DFT results

Formula & Symmetry & Case & Functional & Remark & Result \\
\hline
GaCoMn$_2$ & F-43m & titanium at the cobalt position, 1-in-8 replacement & PBEsol & doubtful & DOS near E$_F$ (about ±0.4 eV) 0.684 states/eV per atom; spin polarization near the Fermi level 34.45 %; net μ$_{spin}$ per cell 12.4 μ_B; maximum atom-resolved spin moment 2.593 μ_B \\
Al$_2$Cu$_2$PtIrHf$_2$ & P4mm & - & PBEsol & - & DOS near E$_F$ (about ±0.4 eV) 0.408 states/eV per atom; energy relative to the ordered P-4m2 structure 89.10 meV atom⁻¹ \\
FeCaSrBaO$_6$ & P4$_2$/mmc & - & r2SCAN & - & DOS near E$_F$ (about ±0.4 eV) 0.362 states/eV per atom; spin polarization near the Fermi level -87.44 %; maximum atom-resolved spin moment 2.443 μ_B \\
MnAl & Pm-3m & Li substituting for Mn, 1 in 16 & r2SCAN & - & DOS near E$_F$ (about ±0.4 eV) 0.483 states/eV per atom; spin polarization near the Fermi level -35.98 %; net μ$_{spin}$ per cell 48.4 μ_B; maximum atom-resolved spin moment 3.398 μ_B \\
CrAg$_2$O$_2$ & P-3m1 & - & HSE06 & - & DOS near E$_F$ (about ±0.4 eV) 0.203 states/eV per atom; spin polarization near the Fermi level 73.79 %; maximum atom-resolved spin moment 2.541 μ_B \\
SnHgCu$_2$STe$_3$ & Cm & - & HSE06 & - & DOS near E$_F$ (about ±0.4 eV) 0.023 states/eV per atom \\
Zn$_3$MgSr$_4$Ge$_4$ & Imm2 & - & HSE06 & - & DOS near E$_F$ (about ±0.4 eV) 0.147 states/eV per atom \\
MoHf$_5$C$_6$ & C2/m & - & optB88-vdW & - & DOS near E$_F$ (about ±0.4 eV) 0.295 states/eV per atom \\